r2SCAN predicts that rhombohedral Ir3CoK4S8 [R-3m, #166] has an in-plane (ab) electron effective mass of 0.72 m₀ and an electron mass parallel to the c-axis of 1.4 m₀.
r2SCAN predicts that orthorhombic Cu3Rh [Cmmm, #65] has a DOS at EF of 0.67 per eV per atom.
r2SCAN predicts that tetragonal Ni4HfSi2 [P42/mnm, #136] has a total DOS at the Fermi energy calculated with SOC of 0.63 per eV per atom and a cohesive energy with SOC of 5.44 eV/atom.
r2SCAN predicts that Ni2Zn3In [P6/mmm] has a mean net atomic charge of Ni from Bader analysis of -0.33 e, a mean net atomic charge of Zn from Bader analysis of 0.06 e and a mean net atomic charge of In from Bader analysis of 0.46 e.
PBEsol+DMFT gives tetragonal Pd3Cr [I4/mmm, #139] a largest persistent d-electron local moment in the paramagnet of 4.263 μ_B and a largest instantaneous d-electron local moment of 4.363 μ_B.
r2SCAN+rVV10 predicts that tetragonal ordered Ta2Se0.5S0.5 [P4mm, #99] has a total DOS at the Fermi energy calculated with SOC of 0.51 per eV per atom.
r2SCAN predicts that Sc2TiSi [P42/n] has a net magnetic moment μ of 0.00 Bohr magnetons per atom.
r2SCAN predicts that tetragonal CuBaSeF [P4/nmm, #129] has an energy of cohesion of 4.58 eV/atom.